First-principles data

* Cu2GaAlSe2S2 (C2): r²SCAN elastic constant (C46) -0.9 GPa
* YMgTl (P-62m), conduction electrons: HSE06 + SOC highest power factor over relaxation time (300 K) 4.5 ×10¹⁰ W/(m K² s), highest power factor over relaxation time (600 K) 17 ×10¹⁰ W/(m K² s), highest power factor over relaxation time (900 K) 26 ×10¹⁰ W/(m K² s)
* Y2Ni3PtIn2 (P3m1): r²SCAN plasma frequency 4.39 eV, rms Fermi velocity 4.48 ×10⁵ m/s, resistivity times mean free path 12.3 ×10⁻¹⁶ Ω m², lowest plasma frequency 3.63 eV, highest plasma frequency 4.72 eV, resistivity times mean free path along best axis 10.7 ×10⁻¹⁶ Ω m²
* Ba2Rh3IrSb4 (P-4m2): r²SCAN states at Fermi level with spin-orbit coupling 0.61 per eV per atom
* Ta6Mo5Si (Immm): r²SCAN unscreened plasma energy of free electrons 4.07 eV, least unscreened plasma energy over polarisations 3.73 eV, lowest plasmon 15.87 eV, sunlight absorbed by an opaque piece 39 %, daylight through a 10 nm film 16 %, width of hyperbolic range 0.00 eV
* CaPrSi3(131) surface (Cmcm): r²SCAN surface energy 0.7 J/m2
* Pd5Si (Cm): r²SCAN colour CIELAB (L*) 80, colour CIELAB (a*) 1, colour CIELAB (b*) 5, colour CIELAB (C*) 5
* MoN (Pm-3m): r²SCAN energy of formation -0.4 eV/atom; vs observed: MoN (phase not stated): formation enthalpy = -17 kcal/mol
* Fm-3m SrO(100) on P63/mmc Sc2O2S(0001): r²SCAN+rVV10 work of separation 0.658 J/m², shortest distance across 1.96 Å, interface dipole -1.50 eV
* ordered ZnSe0.75S0.25 (P-43m): r²SCAN shear modulus 31 GPa, Young's modulus 81 GPa
* YMgNi (C2/m): r²SCAN reflectance (450 nm) 54 %, reflectance (550 nm) 55 %, reflectance (633 nm) 61 %, reflectance (650 nm) 62 %
* Zr3Mn8In (P3m1): r²SCAN field gradient Vzz (In) 4.10 ×10²¹ V/m², field gradient's asymmetry (In) 0.97, quadrupole coupling size (In) 76.6 MHz, highest NQR line (In) 11.7 MHz